Computed values

Task: estimate the DFT-PBEsol result for CoB (space group Pnma).
Answer: bulk modulus 331 GPa

Q: What does r2SCAN+rVV10 give for AsLa2Te (space group R-3m)?
A: The interband ε2 (3 eV) is 5.7 and the interband ε2 (5 eV) is 8.6.

Q: What does DFT-r2SCAN give for ErCmS3 (space group Cmcm)?
A: The hole mass (along c) is 0.36 m_e, the hole mass (along b) is 1.5 m_e and the hole mass (along a) is 1.6 m_e.

Q: What does r2SCAN+rVV10 give for amorphous Ga39Sn34Zn27 oxide (remark: a learned potential made the glass; this method failed its lab check; its conductivities tend to be low)?
A: The Allen-Feldman thermal conductivity (600 K) is 0.983 W/(m K).

Q: What does HSE06 + spin-orbit coupling give for CB electrons in CaP (space group P-62m)?
A: The highest power factor over relaxation time (300 K) is 19 ×10¹⁰ W/(m K² s), the highest power factor over relaxation time (600 K) is 58 ×10¹⁰ W/(m K² s) and the highest power factor over relaxation time (900 K) is 100 ×10¹⁰ W/(m K² s).

Q: What does r2SCAN+U give for NiTiF6 (space group R-3)?
A: The elastic constant (C11) is 59.0 GPa, the elastic constant (C12) is -21.9 GPa, the elastic constant (C13) is 21.9 GPa, the elastic constant (C33) is 94.1 GPa, the elastic constant (C44) is 50.9 GPa and the elastic constant (C14) is -23.6 GPa.

Task: estimate the DFT-r2SCAN result for Ag5BF8 (space group I-4).
Answer: electronic permittivity 3.05, ionic permittivity 6.66, refractive index 1.75, birefringence 0.014, reflectance below the gap 0.074 and electronic polarisability 19.9 Å³ per formula unit

Q: What does r2SCAN+rVV10 give for La6Si2Te3Se (space group C2/m)?
A: The resistivity times mean free path along worst axis is 34.3 ×10⁻¹⁶ Ω m².

Q: What does DFT-r2SCAN give for As2PtSi3 (space group P1)?
A: The bulk over shear modulus is 1.51, the longitudinal sound speed is 5.88 km/s, the transverse sound speed is 3.49 km/s, the mean sound speed is 3.86 km/s, the Debye temperature is 434 K and the minimum lattice thermal conductivity is 1.0 W/(m K).

Task: estimate the DFT (LDA) result for InMgPt2 (space group I4/mmm).
Answer: lowest optical phonon at the zone centre (negative if imaginary) 85.00 cm⁻¹

Task: estimate the r2SCAN+rVV10 with HSE06 band edges result for CdO(100) on top of SrIn2O4(001).
Answer: valence offset (film less substrate) 0.44 eV and conduction offset (film less substrate) -2.17 eV

Task: estimate the AMSET without the carriers' screening of phonons (r2SCAN's bands fitted to HSE06's, with spin-orbit coupling) result for sulvanite-type Cu3Te4V (space group P-43m) (temperature: 600, bands: hse06, carriers: electrons, doping: 19).
Answer: mobility of electrons at 600 K by AMSET 30 cm²/(V s), mobility of electrons at 600 K by AMSET along the second-best axis 30 cm²/(V s), share of polar phonons in the pure crystal's scattering of electrons at 600 K 90 %, rate at which polar phonons scatter electrons in the pure crystal at 600 K 41.1 per ps, mobility with 10¹⁹ electrons per cm³ at 600 K by AMSET 20 cm²/(V s) and conductivity with 10¹⁹ electrons per cm³ at 600 K by AMSET 32 S/cm